{"formula": "AgCd2GaSe2S2", "sg": "Cm, no. 8", "xc": "r²SCAN+rVV10 and r²SCAN", "largest longitudinal e [C/m²]": 0.33, "largest longitudinal d [pC/N]": 11.0, "largest shear d [pC/N]": 20.7, "size of hydrostatic d [pC/N]": 3.0, "largest longitudinal g [mV m/N]": 109, "largest thickness coupling k2 [%]": 1.6}